{"compound": "Bi2RuO5", "space_group": "#2", "method": "r2SCAN+rVV10", "total magnetic moment per atom [μB per atom]": 0.00}
{"compound": "monolayer MoxW1−xTe2 (x = 0.5) stacked on monolayer BiOI", "method": "r2SCAN+rVV10", "remark": "unreliable, as it has next to no gap", "interlayer binding energy [meV/Å^2]": 13.89, "interlayer spacing [Å]": 3.853}
{"compound": "rhombohedral Ni3S2(10-11) grown on cubic LaS(100)", "method": "r2SCAN+rVV10", "interface separation energy [J m-2]": 2.01, "minimum distance across the interface d_min [Å]": 2.34, "work function difference (Ni3S2 minus LaS) [eV]": 2.61}
{"compound": "MgScHfS4", "space_group": "#74", "method": "r2SCAN", "optical dielectric constant (real part, 633 nm)": 4.0, "ε″(633 nm)": 0.38}
{"compound": "monolayer GeI2 stacked on monolayer BiTeBr", "method": "r2SCAN+rVV10", "interlayer binding energy [meV/Å^2]": 9.49, "interlayer spacing [Å]": 3.562}
{"compound": "KAmO2(CO3)", "space_group": "#194", "method": "r2SCAN shifted to the HSE06 gap", "computed absorption onset relative to the band gap [eV]": 0.16, "photon energy at which the direct absorption coefficient reaches 10 μm⁻¹ [eV]": 2.62, "optical absorption coefficient for vertical transitions at a wavelength of 589 nm [per μm]": 0.00, "ideal PCE at 0.5 μm absorber thickness (direct transitions only) [%]": 9.1}
{"compound": "RhZn2", "space_group": "I41/amd", "method": "r2SCAN", "volume [Å3/atom]": 13.6}
{"compound": "pyrite-type CdSe2", "space_group": "#205", "system": "300 K", "method": "r2SCAN+rVV10", "frequency at which the normalised accumulated lattice thermal conductivity for 100 nm crystallites reaches 50% [1/cm]": 46, "frequency at which the normalised accumulated lattice thermal conductivity for 100 nm crystallites reaches 90% [1/cm]": 105}
{"compound": "Cu2MgSiTeSe3", "space_group": "#8", "method": "r2SCAN", "max. thickness-shear k² [%]": 0.6, "highest e_31,f under substrate clamping [C/m²]": 0.21, "energy harvesting figure of merit in the optimum orientation [GPa]": 0.5}
{"compound": "diboron tetrachloride", "space_group": "#61", "method": "r2SCAN+rVV10 shifted to the HSE06 gap", "long-wavelength limit of the optical refractive index n_∞": 1.75, "optical dielectric constant": 3.05, "optical constant n at 589 nm": 1.78, "long-wavelength birefringence": 0.146, "double refraction for 589 nm light": 0.153, "ν_d": 28}
{"compound": "ordered Pd2Sb0.5P0.5", "space_group": "#36", "method": "r2SCAN", "orbital-resolved DOS at E_F for Pd 4d (eV⁻¹ per Pd atom)": 0.21, "orbital-resolved DOS at E_F for Sb 5s (eV⁻¹ per Sb atom)": 0.083, "orbital-resolved DOS at E_F for Sb 5p (eV⁻¹ per Sb atom)": 0.35, "orbital-resolved DOS at E_F for P 3p (eV⁻¹ per P atom)": 0.37}
{"compound": "RhCuSi", "space_group": "#129", "method": "r2SCAN", "ε_2 at 3 eV excluding the intraband (Drude) term": 16, "ε_2 at 5 eV excluding the intraband (Drude) term": 6.9}
{"compound": "ordered Cs0.5K0.5FeS2", "space_group": "#5", "method": "r2SCAN+rVV10", "volume [Å3/atom]": 26.7}
{"compound": "BaMgO2", "space_group": "#129", "system": "point defect Vac_Mg, under the most favorable growth conditions for the defect", "method": "r2SCAN with HSE06 band edges", "defect formation energy E^f for a mid-gap Fermi level [eV]": 1.07}
{"compound": "beryllium diphosphide", "space_group": "#15", "system": "point defect Vac_Be, on the 8f position with (x, y, z) = (0.08, 0.19, 0.08)", "method": "r2SCAN with HSE06 band edges", "remark": "further charges may be stable", "(1-/2-) CTL above the VBM [eV]": 1.47, "(1-/2-) CTL below the CBM [eV]": 0.08}
{"compound": "Pt2SnBi", "space_group": "#187", "method": "PBEsol", "computed electronic band gap [eV]": 0.00}